Computed values

formula	symmetry	system	experiment	functional	remark	result
antifluorite Be2C	-	missing carbon atom	-	r2SCAN with HSE06 band edges	further charges may be stable	number of unpaired electrons in the +2 charge state 0.00; number of unpaired electrons in the +1 charge state 1
geikielite (MgTiO3)	R-3	Ti 2p3/2 XPS peak	-	HSE	-	binding energy with respect to the top of the valence band 454.84 eV
YTaN2	P6_3/mmc	-	-	DFT-LDA	doubtful: it includes the strain energy of another functional's geometry	formation energy per atom -1.86 eV per atom
IrF4	Fdd2	-	-	r²SCAN	-	average QTAIM atomic volume of Ir 12.2 Å^3; average QTAIM atomic volume of F 13.0 Å^3
OCl2	I41/amd	-	-	vdW-DF2	-	calculated E_gap 0.44 eV
Zr8CN	Fm-3m	-	-	HSE	without LO-TO splitting	highest-frequency Γ mode without LO–TO splitting 520 cm^-1
RhPt2Bi4	C2/m	-	-	r²SCAN	-	elastic constant C44 40.3 GPa; elastic constant C55 36.8 GPa; elastic constant C66 34.8 GPa; elastic constant C15 -16.4 GPa; elastic constant C25 2.9 GPa; elastic constant C35 12.2 GPa
non-crystalline Ge6As17Te21Se56 (at.%)	-	-	-	r2SCAN with HSE06's shift	a learned potential made the glass	refractive index at 1550 nm 3.102
NaTeO2Cl	P2_1/m	-	-	r²SCAN	-	n(O 2p) per atom summed over filled states 5.0; normalized first moment of the occupied O 2p projected density of states about the VBM -2.65 eV
YP (100) (Fm-3m) on top of Ti2AlC (0001) (P6_3/mmc)	-	-	-	r2SCAN+rVV10	-	work of separation 2.62 J m-2; shortest film–substrate distance 2.56 Å; ΔΦ (film relative to the substrate) -0.81 eV
Ti2FeCu9	P4/mmm	at the lattice parameters of Ti2FeNi9	-	HSE	-	electronic density of states near the Fermi level (within about 0.4 eV) 0.455 states/eV per atom; spin polarization around the Fermi energy 4.03 %; largest atomic spin magnetic moment 3.006 μB
NiAs2O6	P-31m	temp. 300 K	-	r2SCAN+U	-	upper cut-off frequency enclosing 50% of the integrated spectral thermal conductivity κ(ω) for 100 nm grains 129 cm^-1; upper cut-off frequency enclosing 90% of the integrated spectral thermal conductivity κ(ω) for 100 nm grains 350 cm^-1
InAl3As2Sb2	R3m	(11-20) slab, 6.4 Å slab	-	r²SCAN	-	valence band maximum below the vacuum level 5.26 eV
Tl3Np3GeS8	R-3m	-	-	r2SCAN+rVV10	-	hole effective mass in the ab plane 4.0 m0; hole effective mass along c 24 m0
CdHgZn2Se4	P-42m	+4.5% shear deformation between [110] and [001]	-	r²SCAN	-	frequency of the lowest Γ-point optical mode (negative values denote imaginary frequencies) 31.62 cm^-1
CoSe	-	2D sheet, 2L, θ = 0°, Se-over-hollow registry	-	HSE	-	electronic density of states near the Fermi level (within about 0.2 eV) 0.532 states/eV per atom
SrLaCuAlO5	Pbcm	-	-	r2SCAN+U	-	Vzz(Al) -1.60 ×10²¹ V/m²; Al quadrupolar asymmetry parameter ηQ 0.62; magnitude of e²qQ/h at the Al site 5.68 MHz; maximum aluminum nuclear quadrupole resonance (NQR) frequency 1.60 MHz
BaCuTeF	P4/nmm	electrons	-	r2SCAN with spin–orbit coupling	-	maximum S²σ/τ at 300 K 3.5 ×10¹⁰ W/(m K² s); maximum S²σ/τ at 600 K 9.4 ×10¹⁰ W/(m K² s); maximum S²σ/τ at 900 K 15 ×10¹⁰ W/(m K² s)
Sr2Pt3Ga4Al	P-4m2	-	-	r²SCAN	-	volumetric mass density 8.89 g cm⁻³
scheelite-type SrWO4	-	under uniaxial strain of +0.8% in the [110] direction	unstrained SrWO4 (scheelite, I41/a): refractive index 1.8897 (single crystal, at 632.8 nm, in the basal plane, minimum deviation prism)	HSE06+BSE	-	electron–hole binding energy of the lowest direct excitonic state 1.804 eV; EX (lowest bright state) 4.591 eV; index of refraction at 589 nm (excitons included) 1.947
hexagonal LiZnSb	-	-	-	r²SCAN	-	conduction-band effective mass parallel to the ab plane 0.22 m0; electron effective mass along c 0.74 m0
V2Ti3Si4	P21/c	-0.75% biaxial strain in the (001) plane	-	GGA-PBEsol	-	calculated E_gap 0.00 eV
MnPtCr2O8	Cmmm	-	-	r2SCAN+U	-	lightness (L*) 55; CIELAB a* -1; color parameter b* -6; colour coordinate C* (CIELAB) 6
ScIn3S6	R-3	+0.5% biaxial strain in the (10-10) plane	-	r²SCAN	-	mean atomic volume 22.1 Å³/atom